Q: What does r2SCAN meta-GGA give for Ni₂ScZn (Fm3̄m)?
A: The partial DOS of Sc 3d states at E_F per eV and Sc atom is 0.61, the partial DOS of Ni 3d states at E_F per eV and Ni atom is 0.64 and the partial DOS of Zn 3d states at E_F per eV and Zn atom is 0.011.